PBEsol run on orthorhombic CdMg3O4 [Cmmm], In_Cd, substitution level 1/4 finished: substitution energy E_sub = 0.73 eV
PET-OMAD-S (machine-learned potential) run on monoclinic AlGa3P2Sb2 [C2], Te_P, substitution level 1/8 finished: substitution energy E_sub = 0.39 eV
r2SCAN+rVV10 run on Rb2Ag2SeTe [P-6m2], Cu substituting for Ag (next to 3 Te), 1 in 8 finished: substitution energy E_sub = 0.08 eV
r²SCAN run on rhombohedral Al3GaIn4Sb8 [R3m], Si_In (site 1 of 2), substitution level 1/8 (remark: doubtful) finished: substitution energy E_sub = 1.53 eV
r²SCAN run on orthorhombic O3PbZr [Pbam], Ge_Pb (8-fold site), substitution level 1/8 finished: substitution energy E_sub = 0.58 eV
AM05 run on rhombohedral Al4CoRhRu2 [R3m], Cu_Ru (8-fold site), substitution level 1/8 (remark: doubtful: it includes the strain energy of another functional's geometry) finished: substitution energy E_sub = 0.34 eV
HSE06 run on monoclinic Si9Sn [Cm], P_Si (site 1 of 5), substitution level 1/27 finished: substitution energy E_sub = 0.51 eV
PBEsol run on GeS2 [P42/nmc], Co substituting for Ge, 1 in 8 (remark: doubtful: it includes the strain energy of another functional's geometry) finished: substitution energy E_sub = 1.30 eV